Computed values

When N substituting for O in ZrTi2PdO in I4/mcm (1 in 6) is calculated with r²SCAN, the D(E) averaged from about 0.4 eV below to about 0.4 eV above EF is 0.762 states/eV per atom.

When Sn7Si2C3 in P3m1 is calculated with PBEsol, the D(E) averaged from about 0.4 eV below to about 0.4 eV above EF is 0.405 states/eV per atom.

We ran OFR2 on Ir6Zn3ZrAl2 in Immm (+1.5% biaxial strain in the (100) plane, other dimensions held) and found that its D(E) averaged from about 0.4 eV below to about 0.4 eV above EF is 0.249 states/eV per atom.

When a neutral S vacancy (next to 3 Mg and 3 Y) in Y2MgS3 in P-3m1 (simulation box of 24 atoms) is calculated with r²SCAN, the D(E) averaged from about 0.4 eV below to about 0.4 eV above EF is 0.263 states/eV per atom.

When Zr substituting for Ti in CuNiWTi in P4mm (Zr doping level: 25%) is calculated with SOGGA (remark: doubtful: the average over energy may be far from the value at the Fermi level itself, and can even change the other way), the D(E) averaged from about 0.4 eV below to about 0.4 eV above EF is 0.886 states/eV per atom.

We ran MS1 on a neutral H interstitial in Zn2Au2Mg3 in Cmmm (simulation box of 28 atoms) (remark: doubtful) and found that its D(E) averaged from about 0.4 eV below to about 0.4 eV above EF is 0.247 states/eV per atom.

We ran optB88-vdW on SnLa4Se3 in I4/mmm and found that its D(E) averaged from about 0.4 eV below to about 0.4 eV above EF is 0.439 states/eV per atom.

When Nb2Sn2PtS10 in P-3m1 (P = 2 GPa) is calculated with r2SCAN+D3(BJ), the D(E) averaged from about 0.4 eV below to about 0.4 eV above EF is 0.254 states/eV per atom.

When CoRhLaAs2 in P4/nmm is calculated with HSE06, the D(E) averaged from about 0.4 eV below to about 0.4 eV above EF is 0.299 states/eV per atom.

When neutral antisite Si on the Ge sublattice (site 3 of 5) in ordered Sn0.4Si0.1Ge0.5 in Cm (simulation box of 30 atoms) is calculated with HSE12, the D(E) averaged from about 0.4 eV below to about 0.4 eV above EF is 0.019 states/eV per atom.

We ran PBEsol on TaNb4Ge3 in C2/c and found that its D(E) averaged from about 0.4 eV below to about 0.4 eV above EF is 0.547 states/eV per atom.

When a neutral Ru vacancy in RuW2Ta2 in I4/mmm (simulation box of 25 atoms) is calculated with HSE06, the D(E) averaged from about 0.4 eV below to about 0.4 eV above EF is 0.327 states/eV per atom.

When pyrochlore bismuth iridate is calculated with LAK, the D(E) averaged from about 0.4 eV below to about 0.4 eV above EF is 0.351 states/eV per atom.

We ran r²SCAN on γ-molybdenum monocarbide and found that its D(E) averaged from about 0.4 eV below to about 0.4 eV above EF is 0.214 states/eV per atom.

When Sc substituting for Ta in A15 AuTa3 in Pm-3n (Sc doping level: 4.17%) is calculated with r²SCAN, the D(E) averaged from about 0.4 eV below to about 0.4 eV above EF is 1.011 states/eV per atom.

When Sc3AsSe in P21/m is calculated with r²SCAN, the D(E) averaged from about 0.4 eV below to about 0.4 eV above EF is 0.658 states/eV per atom.

We ran LAK on In substituting for Al (next to 2 Ni and 6 Ru) in Al7NiRu6 in R-3 (1 of 14 replaced) and found that its D(E) averaged from about 0.4 eV below to about 0.4 eV above EF is 0.634 states/eV per atom.

We ran revTPSS on Zr6CN5 in C2/m and found that its D(E) averaged from about 0.4 eV below to about 0.4 eV above EF is 0.286 states/eV per atom.

When YLaC4 in Cmmm is calculated with HSE06, the D(E) averaged from about 0.4 eV below to about 0.4 eV above EF is 0.258 states/eV per atom, the Γ-point frequency of the computational cell's topmost phonon branch is 1752 cm-1 and the mixing energy relative to YC2 and LaC2 in the I4/mmm structure is 48.10 meV atom⁻¹.

We ran rVV10 on C4N5S3 in P-1 (P = 1.5 GPa) and found that its D(E) averaged from about 0.4 eV below to about 0.4 eV above EF is 0.170 states/eV per atom.

When Al3RhMg2 in P63/mmc is calculated with HSE06, the D(E) averaged from about 0.4 eV below to about 0.4 eV above EF is 0.318 states/eV per atom.

We ran r²SCAN on Ti4AlGeC2 in P-6m2 and found that its D(E) averaged from about 0.4 eV below to about 0.4 eV above EF is 0.379 states/eV per atom.

We ran SG4 on La5P4S in C2/m and found that its D(E) averaged from about 0.4 eV below to about 0.4 eV above EF is 0.240 states/eV per atom.

When Zn substituting for Ge in Mo4VGeSi2 in C2/c (1 of 4 replaced) is calculated with BEEF-vdW, the D(E) averaged from about 0.4 eV below to about 0.4 eV above EF is 0.627 states/eV per atom.

When Hg substituting for In in InMn4Nb in F-43m (1 of 4 replaced) is calculated with PBEsol, the D(E) averaged from about 0.4 eV below to about 0.4 eV above EF is 1.164 states/eV per atom, the spin polarisation near the Fermi level is 35.50 %, the total magnetic moment per cell is 12.16 Bohr magnetons and the maximum site-projected spin moment is 0.914 Bohr magnetons.

When Pt substituting for Ag in silver arsenate in P-43n (1 of 12 replaced) is calculated with LDA, the D(E) averaged from about 0.4 eV below to about 0.4 eV above EF is 0.060 states/eV per atom.

We ran r2SCAN-L on Ni8YLaGe2 in Immm and found that its D(E) averaged from about 0.4 eV below to about 0.4 eV above EF is 0.665 states/eV per atom.

We ran r²SCAN on Ru2CaC2 in I4/mmm and found that its D(E) averaged from about 0.4 eV below to about 0.4 eV above EF is 0.375 states/eV per atom.

When MnV2S4 in P-1 is calculated with HSE06 (remark: not the ground state), the D(E) averaged from about 0.4 eV below to about 0.4 eV above EF is 0.242 states/eV per atom and the maximum site-projected spin moment is 3.858 Bohr magnetons.

When Bi substituting for Al in B2 rhodium aluminide (1 of 16 replaced) is calculated with WC, the D(E) averaged from about 0.4 eV below to about 0.4 eV above EF is 0.492 states/eV per atom.

When Y substituting for Mn in full-Heusler Co2MnGe (1 of 8 replaced) is calculated with PBEsol, the D(E) averaged from about 0.4 eV below to about 0.4 eV above EF is 0.422 states/eV per atom, the spin polarisation near the Fermi level is 58.14 %, the total magnetic moment per cell is 36 Bohr magnetons and the maximum site-projected spin moment is 3.080 Bohr magnetons.

We ran r²SCAN on AuNiCr2 in P4/mmm (under uniaxial strain of +1.2% in the [110] direction) and found that its D(E) averaged from about 0.4 eV below to about 0.4 eV above EF is 1.170 states/eV per atom, its maximum site-projected spin moment is 3.435 Bohr magnetons, its total energy per atom referenced to zero strain is 0.664 meV atom⁻¹ and its σ_uniaxial (tensile > 0) is 1.706 GPa.